Simulation summary

Calculations on C17H12FNO (P-1) with r2SCAN+rVV10 yield a C44 of 4.6 GPa, a C55 of 5.6 GPa, a C66 of 9.1 GPa, a C14 of 0.2 GPa, a C15 of 1.0 GPa and a C16 of 1.3 GPa.
With r2SCAN+rVV10, we obtain for Cs2NaNpBr6 (Fm-3m) a net magnetization of 0.40 μ_B/atom.
With r2SCAN+rVV10 with independent particles and HSE06's gap, at 589 nm, we obtain for MgNb2O4 (Pmma) a Δn at 589 nm (for hν < direct Eg) of 1.642 and a refractive index at 589 nm (for photon energies below the direct gap) of 3.25.
Calculations on CrAsSe (P213) with r2SCAN yield an absolute value of eQV_zz/h at the arsenic nucleus of 262 MHz, a highest As NQR frequency of 131 MHz, a Vzz(Se) of 24.0 ×10²¹ V/m² and a Se-site field-gradient asymmetry parameter of 0.00.
Calculations on a phosphorus dopant on a silicon site in SnTiCa2Si2O10 (P-1) with HSE06 (remark: further charges may be stable) yield a (+1/0) thermodynamic transition level above the valence band edge of 4.05 eV and a (+1/0) thermodynamic transition level below the conduction band edge of 0.99 eV.
Calculations on Cu4IrNi4 (I4/mmm) with r2SCAN + spin-orbit coupling yield a m_orb(Ni) for M ∥ c of 0.043 μ_B, a m_orb(Cu) for M ∥ c of -0.004 μ_B and a m_orb(Cu) for M ∥ a of 0.002 μ_B.
With r2SCAN, we obtain for Zn3NaK4F12 (Im-3m) an orbital-resolved DOS at EF for Zn 3d (eV⁻¹ per Zn atom) of 0.71 and an orbital-resolved DOS at EF for F 2p (eV⁻¹ per F atom) of 0.33.
Calculations on Zn2CdLi2Ge3P4S4 (P-4) with HSE06 yield a ΔHf of -0.58 eV per atom.
Calculations on Ru3NbY2 (Cmmm) with r2SCAN yield a reflectivity for light of wavelength 450 nm of 50 %, a reflectivity for light of wavelength 550 nm of 52 %, a reflectivity for light of wavelength 633 nm of 53 % and a reflectivity for light of wavelength 650 nm of 54 %.
When MgWO4 (wolframite, P2/c) is measured, the band gap is 4.06 eV (direct, optical absorption). Calculations on MgWO4 (P-1) with DD-r2SCANH with spin-orbit coupling yield a calculated electronic band gap of 8.50 eV.
With r2SCAN, we obtain for C15 Ni2Hf a ħω_p of 3.11 eV, a root mean square (RMS) electron velocity on the Fermi surface of 2.96 ×10⁵ m/s and a λ × ρ0 of 15.7 ×10⁻¹⁶ Ω m².
With r2SCAN+rVV10, we obtain for C16H20O (P-1) a hole band mass in a direction inclined at 11° to [100] of 6.7 mₑ, an effective hole mass 11° away from the [111] direction of 19 mₑ and an effective hole mass 12° away from the [01−1] direction of 36 mₑ.
Calculations on Ga2Cu4MnMg (P4/mmm) with r2SCAN yield a hyperbolic spectral bandwidth Δ(ħω) of 0.00 eV and an interband ε2 averaged over 800–2500 nm of 24.
With r2SCAN+rVV10 with HSE06 band edges, we obtain for Pd(110)/1L-Sb2Te3 (remark: the sheet didn't stay whole; this method failed a lab check: a barrier's change between two contacts, against spectra) an n-type Schottky barrier height of 0.206 eV and a p-type Schottky barrier height of 0.528 eV.
Calculations on Pt4RhB3 (Cc) with r2SCAN yield a Rh–B nearest-neighbor distance of 2.06 Å and a Pt–B nearest-neighbor distance of 2.11 Å.
With r2SCAN + spin-orbit coupling, we obtain for C8H7N3O4 (P-1) a magnitude of the valence-band spin splitting of 0.00 meV, a spin-splitting coefficient αVB of 0.00 eV Å, a spin splitting of the conduction band of 0.00 meV and a conduction-band spin-splitting coefficient α of 0.00 eV Å.